DFT (r2SCAN) run on HgPt2Sb (No. 57) finished: volume of the unit cell (16 atoms) = 329.3 Å³, volume per atom = 20.58 Å³
DFT (PBEsol) run on TaYO4 (No. 36) finished: volume of the unit cell = 312.8 Å³, number of formula units Z = 4
DFT (r2SCAN) run on MnW4 (No. 87) finished: volume of the unit cell = 152.8 Å³, number of atoms in the cell = 10
DFT (PBE) run on hexagonal Laves phase Fe2Hf finished: volume of the unit cell (12 atoms) = 170.4 Å³
DFT (PBEsol) run on Mo2CoSi2 (No. 12) finished: volume of the unit cell (Z = 4) = 260.7 Å³
DFT (PBEsol) run on AuAg3Nb (No. 8) finished: volume of the unit cell (10 atoms) = 167.8 Å³
EAM (force field) run on CsCl-type AuTi finished: volume of the unit cell (Z = 1) = 36.14 Å³
DFT (r2SCAN) run on monoclinic Ga2O3 finished: volume of the unit cell (Z = 4) = 211.2 Å³
DFT (r2SCAN) run on Bi2Sc4O (No. 139) (remark: doubtful: it relaxed to a cell whose proportions differ from the given one's by over 8%) finished: volume of the unit cell (Z = 2) = 295.5 Å³
HISS run on rock-salt AlP (Fm-3m) finished: volume of the unit cell = 126.1 Å³, number of atoms in the cell = 8
hybrid DFT (HSE06) run on AgAuCu2Sn8 (I4/mmm) finished: volume of the unit cell (24 atoms) = 576.6 Å³
hybrid DFT (HSE06) run on GaAl3BaO7 (No. 173) finished: volume of the unit cell = 284.8 Å³, number of formula units Z = 2